r2SCAN+U run on Bi₂MnO₆Y (space group #1) finished: formation energy = -2.12 eV/atom
r2SCAN meta-GGA run on DyCu4Au (space group F-43m), (110) surface, ending in DyCu2Au over 2 Cu finished: work function = 3.43 eV
r2SCAN meta-GGA run on Ca3LaIr8 (space group P3m1) finished: resistivity times mean free path along worst axis = 16.1 ×10⁻¹⁶ Ω m²
r2SCAN meta-GGA run on ClGdO₃Se (space group #62) finished: mean spins with what they induce (Gd) = 7 μB